DFT results

When tetragonal intermetallic Ti3PdAl4 (P4/mmm) is calculated with r²SCAN, the electrons per atom (filled shells, Ti 3d) is 3.0, the band centre from the Fermi level (filled shells, Ti 3d) is -1.39 eV, the electrons per atom (filled shells, Pd 4d) is 9.4, the band centre from the Fermi level (filled shells, Pd 4d) is -4.16 eV, the electrons per atom (filled shells, Al 3p) is 2.4 and the band centre from the Fermi level (filled shells, Al 3p) is -3.27 eV. When orthorhombic intermetallic LaPdCu2 (Cmcm) is calculated with r²SCAN, the electrons per atom (filled shells, Cu 3d) is 9.7 and the band centre from the Fermi level (filled shells, Cu 3d) is -2.83 eV. We ran r²SCAN on tetragonal CuOSbY (P4/nmm) and found that its electrons per atom (filled shells, Y 4d) is 1.4, its band centre from the Fermi level (filled shells, Y 4d) is -4.62 eV, its electrons per atom (filled shells, Cu 3d) is 9.8, its band centre from the Fermi level (filled shells, Cu 3d) is -2.90 eV, its electrons per atom (filled shells, Sb 5s) is 1.7 and its band centre from the Fermi level (filled shells, Sb 5s) is -9.47 eV. We ran r²SCAN on orthorhombic intermetallic HfTa2Ga (Cmcm) and found that its electrons per atom (filled shells, Hf 5d) is 2.9, its band centre from the Fermi level (filled shells, Hf 5d) is -1.71 eV, its electrons per atom (filled shells, Ta 5d) is 4.0, its band centre from the Fermi level (filled shells, Ta 5d) is -1.95 eV, its electrons per atom (filled shells, Ga 4s) is 1.1 and its band centre from the Fermi level (filled shells, Ga 4s) is -6.82 eV.